tetragonal Pt₅TlSb (space group P4/mmm) was studied in PBEsol with the coupling to phonons, where its Sommerfeld constant γ equals 3.47 mJ/(mol K²).
Within PBEsol with the coupling to phonons, tetragonal Pt₂CuGa (space group P4/mmm) is found to have a Sommerfeld constant γ of 2.50 mJ/(mol K²).
tetragonal PdCuH (space group P4/mmm) was studied in PBEsol with the coupling to phonons, where its Sommerfeld constant γ equals 1.52 mJ/(mol K²).
Within PBEsol with the coupling to phonons, tetragonal TaNb₂Sn (space group P4₂/mmc) is found to have a Sommerfeld constant γ of 27.86 mJ/(mol K²).
B2 CaPd was studied in PBEsol with the coupling to phonons, where its Sommerfeld constant γ equals 1.94 mJ/(mol K²).
Within PBEsol with the coupling to phonons, trigonal K₂Hg₇ (space group P3̄m1) is found to have a Sommerfeld constant γ of 11.77 mJ/(mol K²).
Within PBEsol with the coupling to phonons, SrYAl2Si2 (space group P63/mmc) is found to have a Sommerfeld constant γ of 6.07 mJ/(mol K²).
Within PBEsol with the coupling to phonons, LiPt2Ga (space group I4/mmm) is found to have a Sommerfeld constant γ of 2.32 mJ/(mol K²).
Within PBEsol with the coupling to phonons, rhombohedral YTaC₂ (space group R3̄m) is found to have a Sommerfeld constant γ of 2.13 mJ/(mol K²).
hexagonal LaAgSi (space group P6̄m2) was studied in PBEsol with the coupling to phonons, where its Sommerfeld constant γ equals 6.56 mJ/(mol K²).
tetragonal LiCoBeAl (space group P4mm) was studied in PBEsol with the coupling to phonons, where its Sommerfeld constant γ equals 3.32 mJ/(mol K²).
Within PBEsol with the coupling to phonons, hexagonal AcAu₂ (space group P6/mmm) is found to have a Sommerfeld constant γ of 5.64 mJ/(mol K²).
Within PBEsol with the coupling to phonons, hexagonal ScMo₂GaB₄ (space group P6̄m2) is found to have a Sommerfeld constant γ of 6.67 mJ/(mol K²).
tetragonal LaRu₂Ga₂B (space group P4/mmm) was studied in PBEsol with the coupling to phonons, where its Sommerfeld constant γ equals 4.07 mJ/(mol K²).
rhombohedral LiCaAl₄ (space group R3̄m) was studied in PBEsol with the coupling to phonons, where its Sommerfeld constant γ equals 10.67 mJ/(mol K²).
tetragonal ThZrSb (space group I4/mmm) was studied in PBEsol with the coupling to phonons, where its Sommerfeld constant γ equals 6.60 mJ/(mol K²).
tetragonal InPb₂Sn₂ (space group I4/mmm) was studied in PBEsol with the coupling to phonons, where its Sommerfeld constant γ equals 14.39 mJ/(mol K²).
BaRhPbBi (space group Cmcm) was studied in PBEsol with the coupling to phonons, where its Sommerfeld constant γ equals 7.21 mJ/(mol K²).
NaCu2P2 (space group I4/mmm) was studied in PBEsol with the coupling to phonons, where its Sommerfeld constant γ equals 2.98 mJ/(mol K²).
rhombohedral Li₂AgB₂ (space group R3̄m) was studied in PBEsol with the coupling to phonons, where its Sommerfeld constant γ equals 3.15 mJ/(mol K²).
Within PBEsol with the coupling to phonons, hexagonal LiAuSn (space group P6₃/mmc) is found to have a Sommerfeld constant γ of 3.09 mJ/(mol K²).
Within PBEsol with the coupling to phonons, orthorhombic TiMo (space group Imma) is found to have a Sommerfeld constant γ of 9.16 mJ/(mol K²).
Within PBEsol with the coupling to phonons, Zr2Cu2Ga (space group P4/mbm) is found to have a Sommerfeld constant γ of 11.77 mJ/(mol K²).
trigonal K₂MgPb₆ (space group P3̄m1) was studied in PBEsol with the coupling to phonons, where its Sommerfeld constant γ equals 15.84 mJ/(mol K²).
hexagonal MgRh₆BeP₃ (space group P6̄m2) was studied in PBEsol with the coupling to phonons, where its Sommerfeld constant γ equals 12.86 mJ/(mol K²).
CrB-type HfAl was studied in PBEsol with the coupling to phonons, where its Sommerfeld constant γ equals 3.73 mJ/(mol K²).
orthorhombic LaBN (space group Cmcm) was studied in PBEsol with the coupling to phonons, where its Sommerfeld constant γ equals 3.55 mJ/(mol K²).
cubic Ca₂Rh (space group Fm3̄m) was studied in PBEsol with the coupling to phonons, where its Sommerfeld constant γ equals 7.61 mJ/(mol K²).
orthorhombic NbWB₂ (space group Amm2) was studied in PBEsol with the coupling to phonons, where its Sommerfeld constant γ equals 5.68 mJ/(mol K²).
orthorhombic LuSi (lutetium monosilicide) (space group Cmcm) was studied in PBEsol with the coupling to phonons, where its Sommerfeld constant γ equals 2.66 mJ/(mol K²).
orthorhombic LiZn₂Al (space group Pmmn) was studied in PBEsol with the coupling to phonons, where its Sommerfeld constant γ equals 2.09 mJ/(mol K²).
hexagonal Ta₃AlC₂ (space group P6₃/mmc) was studied in PBEsol with the coupling to phonons, where its Sommerfeld constant γ equals 1.10 mJ/(mol K²).